First-principles data

Compound, Space group, Functional, Remark, Result
Y2MgGe2 (yttrium magnesium germanide), "P4/mbm, no. 127", r²SCAN + SOC, "The undoped crystal's own electrons and holes change the coefficient by 10 μV/K or more up to 10²¹ per cm³ at 300 K, up to 10²¹ at 600 K and up to 10²¹ at 900 K, and the second set's often at heavier doping and lower temperature too. Those values hang on the overlap, and on giving electrons and holes the same relaxation time. r2SCAN can close a real gap. HSE06 gives these bands no gap", Seebeck coefficient at zero doping and T = 300 K 2 μV K⁻¹; Seebeck coefficient at zero doping and T = 600 K 4 μV K⁻¹; Seebeck coefficient at zero doping and T = 900 K 7 μV K⁻¹
fcc lanthanum trihydride, -, HSE06 + SOC, -, Seebeck coefficient at zero doping and T = 300 K 48 μV K⁻¹; Seebeck coefficient at zero doping and T = 600 K 17 μV K⁻¹; Seebeck coefficient at zero doping and T = 900 K -5 μV K⁻¹
beryllium diphosphide, "P2_1/c, no. 14", HSE06 + SOC, -, "intrinsic Seebeck coefficient along the direction of highest electrical conductivity at 900 K -24 μV K⁻¹; 900 K undoped thermopower along the axis of second-highest σ 238 μV K⁻¹; Seebeck coeff. (intrinsic, 3rd most conductive direction, 900 K) -385 μV K⁻¹"
MgGeSb2, I-42d, r²SCAN + SOC, "The undoped crystal's own electrons and holes change the coefficient by 10 μV/K or more up to 10¹⁸ per cm³ at 600 K and up to 10¹⁹ at 900 K, and the second set's often at heavier doping and lower temperature too. Those values hang on the gap, and on giving electrons and holes the same relaxation time. r2SCAN usually makes a gap too narrow. HSE06 gives these bands a gap of 0.87 eV", Seebeck coefficient at zero doping and T = 600 K -74 μV K⁻¹; Seebeck coefficient at zero doping and T = 900 K -51 μV K⁻¹
Ge2Sb2Se5, "P-3m1, no. 164", r²SCAN + SOC, "The undoped crystal's own electrons and holes change the coefficient by 10 μV/K or more up to 10²⁰ per cm³ at 300 K, up to 10²⁰ at 600 K and up to 10²⁰ at 900 K, and the second set's often at heavier doping and lower temperature too. Those values, of which some even have their sign reversed, hang on the overlap, and on giving electrons and holes the same relaxation time. r2SCAN can close a real gap. HSE06 gives these bands no gap", Seebeck coefficient at zero doping and T = 300 K -3 μV K⁻¹; Seebeck coefficient at zero doping and T = 600 K -19 μV K⁻¹; Seebeck coefficient at zero doping and T = 900 K -29 μV K⁻¹
germanium ditelluride, "I-42d, no. 122", r²SCAN + SOC, "The undoped crystal's own electrons and holes change the coefficient by 10 μV/K or more up to 10¹⁹ per cm³ at 600 K and up to 10²⁰ at 900 K, and the second set's often at heavier doping and lower temperature too. Those values, of which some even have their sign reversed, hang on the gap, and on giving electrons and holes the same relaxation time. r2SCAN usually makes a gap too narrow. HSE06 gives these bands a gap of 0.61 eV", Seebeck coefficient at zero doping and T = 300 K -26 μV K⁻¹; Seebeck coefficient at zero doping and T = 600 K -38 μV K⁻¹; Seebeck coefficient at zero doping and T = 900 K -33 μV K⁻¹
Ag2PdP2O7, C2/c, r²SCAN + SOC, "The undoped crystal's own electrons and holes change the coefficient by 10 μV/K or more up to 10¹⁸ per cm³ at 900 K, and the second set's often at heavier doping and lower temperature too. Those values hang on the gap, and on giving electrons and holes the same relaxation time. r2SCAN usually makes a gap too narrow. HSE06 gives these bands a gap of 3.13 eV", Seebeck coefficient at zero doping and T = 900 K -342 μV K⁻¹
Sr2Mg2As3 (strontium magnesium arsenide), "C2/m, no. 12", r²SCAN + SOC, "The undoped crystal's own electrons and holes change the coefficient by 10 μV/K or more up to 10¹⁸ per cm³ at 600 K and up to 10¹⁹ at 900 K, and the second set's often at heavier doping and lower temperature too. Those values hang on the gap, and on giving electrons and holes the same relaxation time. r2SCAN usually makes a gap too narrow. HSE06 gives these bands a gap of 1.00 eV", Seebeck coefficient at zero doping and T = 600 K 35 μV K⁻¹; Seebeck coefficient at zero doping and T = 900 K 73 μV K⁻¹
GaAl2P3 (gallium aluminum phosphide), "Cc, no. 9", r²SCAN + SOC, -, Seebeck coefficient at zero doping and T = 900 K -215 μV K⁻¹
CuAlTe2, Pm, r²SCAN + SOC, "The undoped crystal's own electrons and holes change the coefficient by 10 μV/K or more up to 10¹⁸ per cm³ at 900 K, and the second set's often at heavier doping and lower temperature too. Those values hang on the gap, and on giving electrons and holes the same relaxation time. r2SCAN usually makes a gap too narrow. HSE06 gives these bands a gap of 1.30 eV", Seebeck coefficient at zero doping and T = 600 K -92 μV K⁻¹; Seebeck coefficient at zero doping and T = 900 K -112 μV K⁻¹
CuAlTeSe, I212121, r²SCAN + SOC, "The undoped crystal's own electrons and holes change the coefficient by 10 μV/K or more up to 10¹⁸ per cm³ at 900 K, and the second set's often at heavier doping and lower temperature too. Those values hang on the gap, and on giving electrons and holes the same relaxation time. r2SCAN usually makes a gap too narrow. HSE06 gives these bands a gap of 1.70 eV", intrinsic a-axis thermopower at 600 K -621 μV K⁻¹; intrinsic a-axis thermopower at 900 K -412 μV K⁻¹; thermoelectric power of the undoped crystal parallel to the b axis at 600 K -594 μV K⁻¹; thermoelectric power of the undoped crystal parallel to the b axis at 900 K -399 μV K⁻¹; undoped thermopower at 600 K with ∇T along c -600 μV K⁻¹; undoped thermopower at 900 K with ∇T along c -419 μV K⁻¹
RuGa2, Fddd, r²SCAN + SOC, "The undoped crystal's own electrons and holes change the coefficient by 10 μV/K or more up to 10¹⁹ per cm³ at 600 K and up to 10¹⁹ at 900 K, and the second set's often at heavier doping and lower temperature too. Those values hang on the gap, and on giving electrons and holes the same relaxation time. HSE06 gives these bands a gap of 0.59 eV", Seebeck coefficient at zero doping and T = 300 K 344 μV K⁻¹; Seebeck coefficient at zero doping and T = 600 K 177 μV K⁻¹; Seebeck coefficient at zero doping and T = 900 K 140 μV K⁻¹
Sr2CaP2, Cmc21, r²SCAN + SOC, -, intrinsic a-axis thermopower at 900 K -366 μV K⁻¹; thermoelectric power of the undoped crystal parallel to the b axis at 900 K -729 μV K⁻¹; undoped thermopower at 900 K with ∇T along c -527 μV K⁻¹
Ag8SeTe3, "P1, no. 1", HSE06 + SOC, -, intrinsic Seebeck coefficient along the direction of highest electrical conductivity at 300 K -794 μV K⁻¹; intrinsic Seebeck coefficient along the direction of highest electrical conductivity at 600 K -421 μV K⁻¹; intrinsic Seebeck coefficient along the direction of highest electrical conductivity at 900 K -303 μV K⁻¹; 300 K undoped thermopower along the axis of second-highest σ -373 μV K⁻¹; 600 K undoped thermopower along the axis of second-highest σ -187 μV K⁻¹; 900 K undoped thermopower along the axis of second-highest σ -137 μV K⁻¹
low-temperature covellite (copper(II) sulfide), -, HSE06 + SOC, -, undoped thermopower at 300 K with ∇T along c 4 μV K⁻¹
YCu3S3 (yttrium copper sulfide), "P-31m, no. 162", r²SCAN + SOC, -, intrinsic a-axis thermopower at 900 K 96 μV K⁻¹; undoped thermopower at 900 K with ∇T along c 246 μV K⁻¹
Ca2S5Sb2, "P2_1/c, no. 14", r²SCAN + SOC, -, intrinsic Seebeck coefficient along the direction of highest electrical conductivity at 900 K -820 μV K⁻¹; 900 K undoped thermopower along the axis of second-highest σ 847 μV K⁻¹
Bi2ClO4Pr, "P4/mmm, no. 123", r²SCAN + SOC, -, Seebeck coefficient at zero doping and T = 900 K -578 μV K⁻¹
FP3Sr5, "P6_3/mcm, no. 193", r²SCAN + SOC, -, intrinsic a-axis thermopower at 900 K 458 μV K⁻¹; undoped thermopower at 900 K with ∇T along c 366 μV K⁻¹
Cu2In2STe3, "C2, no. 5", HSE06 + SOC, -, Seebeck coefficient at zero doping and T = 600 K -461 μV K⁻¹; Seebeck coefficient at zero doping and T = 900 K -308 μV K⁻¹
InSbS3, Pnma, r²SCAN + SOC, -, Seebeck coefficient at zero doping and T = 900 K -589 μV K⁻¹
LaRhC2 (lanthanum rhodium carbide), "P4_1, no. 76", HSE06 + SOC, -, intrinsic a-axis thermopower at 300 K 148 μV K⁻¹; intrinsic a-axis thermopower at 600 K 103 μV K⁻¹; intrinsic a-axis thermopower at 900 K 70 μV K⁻¹; undoped thermopower at 300 K with ∇T along c -421 μV K⁻¹; undoped thermopower at 600 K with ∇T along c -275 μV K⁻¹; undoped thermopower at 900 K with ∇T along c -213 μV K⁻¹
Se2SrTe, "Pm, no. 6", r²SCAN + SOC, "The undoped crystal's own electrons and holes change the coefficient by 10 μV/K or more up to 10¹⁸ per cm³ at 600 K and up to 10¹⁹ at 900 K, and the second set's often at heavier doping and lower temperature too. Those values, of which some even have their sign reversed, hang on the gap, and on giving electrons and holes the same relaxation time. r2SCAN usually makes a gap too narrow. HSE06 gives these bands a gap of 0.78 eV", Seebeck coefficient at zero doping and T = 300 K -247 μV K⁻¹; Seebeck coefficient at zero doping and T = 600 K -163 μV K⁻¹; Seebeck coefficient at zero doping and T = 900 K -158 μV K⁻¹
SrAuScSe3 (strontium gold scandium selenide), "P2_1/m, no. 11", HSE06 + SOC, -, "Seebeck coeff. (intrinsic, 3rd most conductive direction, 300 K) -38 μV K⁻¹; Seebeck coeff. (intrinsic, 3rd most conductive direction, 600 K) 90 μV K⁻¹; Seebeck coeff. (intrinsic, 3rd most conductive direction, 900 K) 82 μV K⁻¹"